Computed values

Task: estimate the Tersoff (force field) result for cubic SiGe7 (space group #215).
Answer: unit-cell volume 178.2 Å³, number of formula units Z 1 and volume per atom 22.28 Å³